Computed values

HgMoCl5 [#2]; r2SCAN+U+rVV10 shifted to the HSE06 gap; static refractive index n(0) 1.97; clamped-ion dielectric permittivity ε(∞) 3.87; refractive index at 589 nm 2.04; birefringence in the long-wavelength limit 0.249; Δn at 589 nm 0.289; Abbe number 17
SrBi6O4(PO4)4 [#2], (0 0 1) slab; r²SCAN; surface ionisation energy 6.0 eV
Nb2Se [#129], -2% biaxial strain in the (001) plane; HSE06+D3(BJ); calculated band gap 0.0 eV
NpH2Cl8 [#12]; r2SCAN+rVV10; m*_h,b 1.4 m₀; hole effective mass m_h* at 6° to the [101] axis 5.9 m₀; hole effective mass m_h* at 22° from the (001) normal 16 m₀
NaLiCaI4 [#10]; r²SCAN; volume per atom 36 Å³/atom
hexagonal Zr(0001)/hexagonal YGa2(10-11); r2SCAN+rVV10; work of separation W_sep 2.95 J/m2; minimum distance across the interface d_min 2.80 angstrom; Φ(film) − Φ(substrate) 0.24 eV
Ti4Mn3Cu [#123]; r²SCAN; average partial charge on titanium by Bader partitioning 1.15 e; average partial charge on manganese by Bader partitioning -1.15 e; average partial charge on copper by Bader partitioning -1.12 e
GaSbO4·H2O [#2]; r²SCAN; volume per atom 11 Å³/atom
Y3PSe2 [#164]; MS2; heat of formation -1.9 eV/atom
Ba2InO4 [#139]; SevenNet-0 (machine-learned potential); bulk modulus B 84 GPa
CaY5Bi6 [#12]; r2SCAN+rVV10; magnetic moment 0.0 μ_B/atom
HfFePt2 [#123]; r²SCAN; number of electrons in occupied 5d states per Hf atom 3.1; centre of gravity of the occupied Hf 5d states with respect to the Fermi energy -3.82 eV; number of electrons in occupied 3d states per Fe atom 6.7; centre of gravity of the occupied Fe 3d states with respect to the Fermi energy -2.79 eV; number of electrons in occupied 5d states per Pt atom 8.9; centre of gravity of the occupied Pt 5d states with respect to the Fermi energy -4.40 eV
Ca4HfN4 [#2]; HSE06; clamped-ion dielectric permittivity ε(∞) 5.04; refractive index n 2.24; Δn 0.040; below-gap reflectance 0.147; electronic polarizability volume 20.7 Å³ per formula unit
Sc3AsTe3 [#11], (0 1 0) slab, 9.9 Å film; r²SCAN; surface ionisation energy 5.3 eV
Sr2FeCrAsO3 [#129]; r²SCAN (remark: In frozen waves, with the same functional and other k-points, the mode nearest to the one at 133 cm⁻¹ lies at 148, so that frequency is doubtful; In frozen waves, with the same functional and other k-points, the mode nearest to the one at 262 cm⁻¹ lies at 252, so that frequency is doubtful); dν/dP of the highest-wavenumber mode 3.4 cm-1/GPa; mode Grüneisen parameter γ(ω_max) 0.48; minimum mode Grüneisen parameter for frequencies at or above 50 cm-1 0.35; K_0 94 GPa
NbAgIn2 [#123]; r²SCAN; EFG tensor eigenvalue V_zz for Nb 0.22 ×10²¹ V/m²; Nb-site field-gradient asymmetry parameter 0.00; size of the Nb NMR quadrupolar coupling C_Q 1.71 MHz; highest ν_NQR(Nb) 0.286 MHz; EFG tensor eigenvalue V_zz for Ag 9.11 ×10²¹ V/m²; Ag-site field-gradient asymmetry parameter 0.00
LaNi4Ir [#65]; r²SCAN; total DOS at the Fermi energy calculated with SOC 0.84 per eV per atom; binding energy per atom relative to free atoms (SOC included) 5.07 eV/atom
Ca2Ni6Cu3Ag [#44], -1.5% uniaxial strain along [001]; SOGGA; D(E) averaged from about 0.4 eV below to about 0.4 eV above E_F 0.983 states/eV per atom; strain-induced change in total energy 1.589 meV atom⁻¹; σ (uniaxial, tension positive) -2.462 GPa
cubic double perovskite Sr2AlTaO6, +2% biaxial strain in the (110) plane; HSE06+BSE; ground-state direct-exciton binding energy 0.635 eV; refractive index at λ = 589 nm from the Bethe–Salpeter equation 2.121
FrRb2SiF7 [#127]; r2SCAN shifted to the HSE06 gap; optical absorption edge at 1 μm⁻¹ (direct transitions only) 7.68 eV; calculated energy difference ΔE (absorption onset minus band gap) 0.45 eV; optical absorption edge at 10 μm⁻¹ (direct transitions only) 9.79 eV; coefficient of direct absorption for 589 nm light 0.00 per μm; ideal PCE at 0.5 μm absorber thickness (direct transitions only) 0.0 %
FrLuHgS3 [#63]; r2SCAN+rVV10; CBM effective mass 0.34 m₀
Na3Ca2SbO6 [#70]; r²SCAN; size of the Sb NMR quadrupolar coupling C_Q 24.9 MHz; highest ν_NQR(Sb) 7.34 MHz
MnSbO4 [#65]; r2SCAN+U; elastic stiffness C11 480 GPa; elastic stiffness C12 9.2 GPa; elastic stiffness C13 130 GPa; elastic stiffness C22 199 GPa; elastic stiffness C23 96.1 GPa; elastic stiffness C33 488 GPa
BiZnO2F [#11]; r2SCAN+rVV10; EFG tensor eigenvalue V_zz for Bi -61.0 ×10²¹ V/m²; Bi-site field-gradient asymmetry parameter 0.07; size of the Bi NMR quadrupolar coupling C_Q 622 MHz; highest ν_NQR(Bi) 104 MHz; EFG tensor eigenvalue V_zz for Zn 3.42 ×10²¹ V/m²; Zn-site field-gradient asymmetry parameter 0.27